DFT results

Q: What does r²SCAN give for Fe2TiIn (P4/mmm)?
A: The plasma frequency is 4.57 eV, the root mean square (RMS) electron velocity on the Fermi surface is 3.83 ×10⁵ m/s, the figure of merit ρ0λ is 11.1 ×10⁻¹⁶ Ω m², the plasma frequency along the direction where it is lowest is 4.07 eV, the largest principal value of ωp is 5.42 eV and the product of bulk resistivity and mean free path (ρ0λ) along the optimal axis is 9.01 ×10⁻¹⁶ Ω m².

Task: estimate the r²SCAN result for Zr4RhPd3 (Pm).
Answer: plasma frequency 2.89 eV, root mean square (RMS) electron velocity on the Fermi surface 2.96 ×10⁵ m/s, figure of merit ρ0λ 18.5 ×10⁻¹⁶ Ω m², plasma frequency along the direction where it is lowest 2.70 eV, largest principal value of ωp 3.12 eV and product of bulk resistivity and mean free path (ρ0λ) along the optimal axis 16.2 ×10⁻¹⁶ Ω m²

Task: estimate the r²SCAN result for LaOs2B2 (Fddd).
Answer: plasma frequency 2.88 eV, root mean square (RMS) electron velocity on the Fermi surface 4.01 ×10⁵ m/s, figure of merit ρ0λ 25.3 ×10⁻¹⁶ Ω m², plasma frequency along the direction where it is lowest 2.05 eV, largest principal value of ωp 3.22 eV and product of bulk resistivity and mean free path (ρ0λ) along the optimal axis 20.8 ×10⁻¹⁶ Ω m²

Q: What does r²SCAN give for Cu5Au2 (C2/m)?
A: The plasma frequency is 7.98 eV, the root mean square (RMS) electron velocity on the Fermi surface is 10.8 ×10⁵ m/s, the figure of merit ρ0λ is 8.47 ×10⁻¹⁶ Ω m², the plasma frequency along the direction where it is lowest is 7.80 eV, the largest principal value of ωp is 8.11 eV and the product of bulk resistivity and mean free path (ρ0λ) along the optimal axis is 8.10 ×10⁻¹⁶ Ω m².

Task: estimate the r²SCAN result for Sc2Fe5SiB2 (Pbam).
Answer: plasma frequency 2.09 eV, root mean square (RMS) electron velocity on the Fermi surface 2.17 ×10⁵ m/s, figure of merit ρ0λ 27.6 ×10⁻¹⁶ Ω m², plasma frequency along the direction where it is lowest 1.62 eV, largest principal value of ωp 2.77 eV and product of bulk resistivity and mean free path (ρ0λ) along the optimal axis 17.1 ×10⁻¹⁶ Ω m²

Task: estimate the r²SCAN result for VRh2Ir (Amm2).
Answer: plasma frequency 4.86 eV, root mean square (RMS) electron velocity on the Fermi surface 5.04 ×10⁵ m/s, figure of merit ρ0λ 10.9 ×10⁻¹⁶ Ω m², plasma frequency along the direction where it is lowest 4.72 eV, largest principal value of ωp 5.12 eV and product of bulk resistivity and mean free path (ρ0λ) along the optimal axis 9.42 ×10⁻¹⁶ Ω m²

Q: What does r²SCAN give for Rh2PtZn3 (P4/mmm)?
A: The plasma frequency is 5.97 eV, the root mean square (RMS) electron velocity on the Fermi surface is 7.49 ×10⁵ m/s, the figure of merit ρ0λ is 10.9 ×10⁻¹⁶ Ω m², the plasma frequency along the direction where it is lowest is 5.20 eV, the largest principal value of ωp is 6.32 eV and the product of bulk resistivity and mean free path (ρ0λ) along the optimal axis is 9.71 ×10⁻¹⁶ Ω m².

Task: estimate the r²SCAN result for ZnGa4 (P4/mmm).
Answer: plasma frequency 8.28 eV, root mean square (RMS) electron velocity on the Fermi surface 11.5 ×10⁵ m/s, figure of merit ρ0λ 8.73 ×10⁻¹⁶ Ω m², plasma frequency along the direction where it is lowest 7.69 eV, largest principal value of ωp 9.35 eV and product of bulk resistivity and mean free path (ρ0λ) along the optimal axis 6.93 ×10⁻¹⁶ Ω m²

Q: What does r²SCAN give for Zr4IrAu (P4/mmm)?
A: The plasma frequency is 3.62 eV, the root mean square (RMS) electron velocity on the Fermi surface is 4.05 ×10⁵ m/s, the figure of merit ρ0λ is 16.9 ×10⁻¹⁶ Ω m², the plasma frequency along the direction where it is lowest is 2.47 eV, the largest principal value of ωp is 4.08 eV and the product of bulk resistivity and mean free path (ρ0λ) along the optimal axis is 13.4 ×10⁻¹⁶ Ω m².

Task: estimate the r2SCAN+rVV10 result for La6AuAs5 (C2/m).
Answer: plasma frequency 1.71 eV, root mean square (RMS) electron velocity on the Fermi surface 2.66 ×10⁵ m/s, figure of merit ρ0λ 47.9 ×10⁻¹⁶ Ω m², plasma frequency along the direction where it is lowest 1.48 eV, largest principal value of ωp 1.88 eV and product of bulk resistivity and mean free path (ρ0λ) along the optimal axis 42.3 ×10⁻¹⁶ Ω m²

Task: estimate the r²SCAN result for EuCuSb (P6_3/mmc).
Answer: plasma frequency 1.52 eV, root mean square (RMS) electron velocity on the Fermi surface 2.95 ×10⁵ m/s, figure of merit ρ0λ 68.7 ×10⁻¹⁶ Ω m², plasma frequency along the direction where it is lowest 0.76 eV, largest principal value of ωp 1.78 eV and product of bulk resistivity and mean free path (ρ0λ) along the optimal axis 51.4 ×10⁻¹⁶ Ω m²

Task: estimate the r²SCAN result for CaLaPt8Ga2 (P6/mmm).
Answer: plasma frequency 3.75 eV, root mean square (RMS) electron velocity on the Fermi surface 4.79 ×10⁵ m/s, figure of merit ρ0λ 18.0 ×10⁻¹⁶ Ω m², plasma frequency along the direction where it is lowest 3.38 eV, largest principal value of ωp 4.41 eV and product of bulk resistivity and mean free path (ρ0λ) along the optimal axis 14.1 ×10⁻¹⁶ Ω m²